First-principles data

## Na2Hf(BO3)2 in R-3
HSE results
calculated least direct gap: 6.83 eV
calculated band gap with spin-orbit coupling: 6.64 eV
calculated least direct gap with spin-orbit coupling: 6.83 eV